Computed values

At the r2SCAN+rVV10 level, monoclinic BSeCl in C2/m, #12 shows an electron band mass of 0.68 m_0. At the vdW-DF2 level, monoclinic C in C2/m, #12 (-1% axial strain in the [100] direction) shows an electron band mass of 0.46 m_0. When unstrained C (diamond, Fd-3m) is measured, the electron mass is 0.386 m_e (single crystal, conductivity, time-resolved cyclotron resonance). At the r2SCAN+rVV10 level, ZrOSCl6 in P21/c shows an electron band mass of 3.90 m_0. At the r2SCAN level, Ba4B2ON4 in Cmce shows an electron band mass of 1.30 m_0.